Simulation summary

1. ZrSc4P5 in P63/mmc: r²SCAN unit cell volume (40 atoms) 751.6 Å³
2. TaCo3Al2 in P4/mmm: HSE12s unit cell volume 71.22 Å³, number of formula units Z 1
3. Ga2AlPdNi4 in P4/mmm: r²SCAN unit-cell volume 96.29 Å³, number of formula units Z 1
4. Gd5Si3C in P63/mcm: r²SCAN volume of the conventional unit cell (18 atoms) 412.4 Å³
5. Sn2Eu3Se2Te3 in C2/m: PBEsol cell volume V (Z = 2) 603.9 Å³
6. PbSn2InCo2 in Cmmm: r²SCAN unit-cell volume (24 atoms) 448.9 Å³
7. FeP3O11 in C2/c: r2SCAN+U volume of the unit cell 802.2 Å³, number of atoms in the cell 60
8. ordered In0.5Ga0.5N in P3m1: PBEsol unit cell volume 107.2 Å³, number of atoms in the cell 8
9. Au3LiTe2 in R-3m: r2SCAN+rVV10 unit cell volume (hexagonal axes) 504.5 Å³, number of formula units Z 3
10. W5NbTa2 in Fmmm: PBEsol unit cell volume (Z = 4) 520.4 Å³, volume per atom 16.26 Å³
11. LuSi in Cmcm: PBE0 cell volume (8 atoms) 160.3 Å³
12. Co8VY3 in R3m: PBEsol (remark: doubtful) conventional cell volume (hexagonal axes, Z = 3) 498.5 Å³, volume per atom 13.85 Å³